monoclinic Ca3EuV4O12 (Pm)
functional: r2SCAN+U
spin polarization of the current: -49 %

monoclinic RbBeTiSe3 (P2_1/m)
functional: r2SCAN+rVV10
spin polarization of the current: 100 %

tetragonal NaAg2F4 (I4_1/amd)
functional: r2SCAN
spin polarization of the current: -100 %